Computed values

* AlRe3Ti4 [Im-3m]: PBEsol with the coupling to phonons electronic heat capacity coefficient γel 35.17 mJ/(mol K²)